Simulation summary

crystal, space group, case, theory, result
TmKS₂, R-3m, temperature: 300, Boltzmann equation in r²SCAN, "BTE-calculated mean phonon thermal conductivity κph at room temperature using the r²SCAN functional 4.95 W/m-K; minimum over directions of the r2SCAN lattice thermal conductivity (LTC) at room temperature 2.80 W/m-K; κL,max/κL,min (r2SCAN, 300 K) 2.2; mean fractional phonon linewidth ⟨Γ/ω⟩ at room temperature from r²SCAN 1.7 %; ratio of coherence conductivity κc to total lattice thermal conductivity κL at room temperature (BTE with the r2SCAN functional) 2 %"
BeLiP, P4/nmm, temperature: 300, Boltzmann equation in r²SCAN, BTE-calculated mean phonon thermal conductivity κph at room temperature using the r²SCAN functional 9.10 W/m-K